First-principles data

HSE06 run on Zr2AuCd in P4mm finished: average DOS within approximately ±0.2 eV of the Fermi level = 0.239 states/eV per atom, mean Fermi velocity ⟨vF⟩ = 6.790 10⁵ m/s
PBEsol run on SnGe4C in Cm, -0.5% uniaxial strain along [001] finished: average DOS within approximately ±0.2 eV of the Fermi level = 0.097 states/eV per atom, E_strained − E_unstrained = 0.153 meV per atom, tension-positive uniaxial stress = -0.469 GPa